First-principles data

According to r2SCAN, the neutral Ag vacancy (V_Ag) in Zr4AgC3 in #194 (Ag-rich) has a formation energy before geometry optimization of 1.07 eV and a ΔM_tot of -1.8 μ_B.

According to r2SCAN, the neutral S vacancy (V_S) in terbium disulfide in #14 (lattice site 4e, (x, y, z) = (0.5, 0.66, 0.39), at the S-rich chemical potential) has a formation energy before geometry optimization of 1.13 eV and a change in total magnetization ΔM (4f moments not counted) of 0.0 μ_B.

At the r2SCAN level, the neutral Y vacancy (V_Y) in YPd2Si2 in #139 (Y-rich) shows a formation energy before geometry optimization of 4.68 eV and a ΔM_tot of 0.0 μ_B.

At the r2SCAN level, the neutral Sr vacancy (V_Sr) in cubic monostrontium ruthenate (Sr-rich) (remark: Another defect let the crystal relax to a form that is 22 meV per atom lower, so the crystal is unstable at 0 K, and these numbers are for the undistorted form) shows a formation energy before geometry optimization of 6.69 eV.

At the r2SCAN level, the neutral Ca vacancy (V_Ca) in triclinic CaSi2O5 (2i, frac. coords. 0.11 0.53 0.21, μ_Ca at the Ca-rich limit) shows a formation energy before geometry optimization of 11.25 eV and a ΔM_tot of 2 μ_B.

At the r2SCAN level, the neutral Nb vacancy (V_Nb) in Nb5N6 in #193 (under Nb-rich growth conditions, lattice site 4d (1/3, 2/3, 0)) shows a formation energy before geometry optimization of 3.65 eV and a ΔM_tot of 0.0 μ_B.

At the r2SCAN level, a neutral O vacancy in MgS2O7 in P-1 (site 2i at 0.16 0.32 0.6, O-rich) shows a formation energy before geometry optimization of 3.06 eV and a ΔM_tot of 0.0 μ_B.

According to r2SCAN, a neutral P vacancy in GaAl3P4 in P-43m (P-rich) has a formation energy before geometry optimization of 4.76 eV and a ΔM_tot of 1 μ_B.

At the r2SCAN level, the neutral Zn vacancy (V_Zn) in ordered ZnSe0.8S0.2 in #160 (3a position, fractional coordinates 0, 0, 0.2, zinc-rich environment) shows a formation energy before geometry optimization of 3.87 eV and a ΔM_tot of 0.0 μ_B.

According to r2SCAN, the neutral Sr vacancy (V_Sr) in SrAg2Sn2 in #139 (Sr-rich) has a formation energy before geometry optimization of 3.67 eV and a ΔM_tot of 0.0 μ_B.

At the r2SCAN level, the neutral Cu vacancy (V_Cu) in BaCu3O4 in #65 (2c site (0.5, 0, 0.5), under Cu-rich conditions) shows a formation energy before geometry optimization of 2.24 eV.

According to r2SCAN, the neutral O vacancy (V_O) in Gd5Lu3O12 in #24 (under oxygen-rich conditions, 8d position at fractional coordinates 0.11, 0.16, 0.38) has a formation energy before geometry optimization of 6.96 eV and a ΔM_tot of 0.0 μ_B.

According to r2SCAN+rVV10, a neutral Be vacancy in Cd3BeTe4 in I-42m (Be-rich) has a formation energy before geometry optimization of 2.59 eV and a ΔM_tot of 0.0 μ_B.

At the r2SCAN level, a neutral Ga vacancy in Nb4GaC2P in P-6m2 (Ga-rich) shows a formation energy before geometry optimization of 2.33 eV and a ΔM_tot of 0.0 μ_B.

At the r2SCAN+U level, a neutral O vacancy in Ba3NiIr2O9 in P63/mmc (site 12k at 0.17 0.34 0.58, O-rich) shows a formation energy before geometry optimization of 3.64 eV and a ΔM_tot of -2 μ_B.

At the r2SCAN level, the neutral O vacancy (V_O) in Ba4Ir3O10 in #64 (Wyckoff site 16g, x = 0.23, y = 0.11, z = 0.97, oxygen-rich environment) shows a formation energy before geometry optimization of 3.54 eV and a ΔM_tot of 0.0 μ_B.

At the r2SCAN level, a neutral B vacancy in Ti3B4 in Immm (site 4i at 0 0 0.44, B-rich) shows a formation energy before geometry optimization of 4.00 eV and a ΔM_tot of 0.0 μ_B.

According to r2SCAN, the neutral B vacancy (V_B) in MgNi3B2 in #181 (B-rich) has a formation energy before geometry optimization of 1.97 eV and a ΔM_tot of 0.0 μ_B.

According to r2SCAN, the neutral Mg vacancy (V_Mg) in Mg2Ir5GeB2 in #127 (Mg-rich) has a formation energy before geometry optimization of 2.73 eV and a ΔM_tot of 0.0 μ_B.

At the r2SCAN level, the neutral Ag vacancy (Vac_Ag) in monoclinic silver orthovanadate (4a position, fractional coordinates 0, 0, 0, silver-rich environment) shows a formation energy before geometry optimization of 0.86 eV.

According to r2SCAN, the neutral Nb vacancy (V_Nb) in beta-niobium hemicarbide in #162 (Nb-rich) has a formation energy before geometry optimization of 5.21 eV and a ΔM_tot of 0.0 μ_B.

According to r2SCAN, a neutral As vacancy in NbAs in I41md (As-rich) has a formation energy before geometry optimization of 4.44 eV and a ΔM_tot of 0.0 μ_B.

According to r2SCAN+rVV10, the neutral Te vacancy (V_Te) in Al2Te5 in #12 (4i, frac. coords. 0.41 0 0.12, μ_Te at the Te-rich limit) has a formation energy before geometry optimization of 2.36 eV and a ΔM_tot of 0.0 μ_B.

According to r2SCAN+rVV10, the neutral Sn vacancy (V_Sn) in PbSnTe2 in #166 (Sn-rich) has a formation energy before geometry optimization of 0.91 eV and a ΔM_tot of 0.0 μ_B.

According to r2SCAN, the neutral O vacancy (V_O) in stannic selenite in #14 (lattice site 4e, (x, y, z) = (0.08, 0.06, 0.74), at the O-rich chemical potential) has a formation energy before geometry optimization of 3.23 eV and a ΔM_tot of 0.0 μ_B.

At the r2SCAN+rVV10 level, a neutral S vacancy in beta-GeS2 in P21/c (site 4e at 0.33 0.24 0.86, S-rich) shows a formation energy before geometry optimization of 2.26 eV and a ΔM_tot of 0.0 μ_B.

At the r2SCAN level, a neutral S vacancy in HgZn2S3 in Fdd2 (site 16b at 0.02 0.42 0.62, S-rich) shows a formation energy before geometry optimization of 3.44 eV and a ΔM_tot of 0.0 μ_B.

According to r2SCAN, a neutral Ba vacancy in Ba4La2Cu6O13 in Fmmm (Ba-rich) has a formation energy before geometry optimization of 8.76 eV.

At the r2SCAN+rVV10 level, the neutral Te vacancy (V_Te) in Ta2Te in #129 (Te-rich) shows a formation energy before geometry optimization of 2.10 eV and a ΔM_tot of 0.0 μ_B.

According to r2SCAN, a neutral N vacancy in antiperovskite Sc3InN in Pm-3m (N-rich) has a formation energy before geometry optimization of 5.36 eV.

According to r2SCAN, a neutral Hf vacancy in Hf2Si in I4/mcm (Hf-rich) has a formation energy before geometry optimization of 4.87 eV.

At the r2SCAN level, a neutral B vacancy in CuB2S4O16 in P-1 (B-rich) shows a formation energy before geometry optimization of 10.57 eV.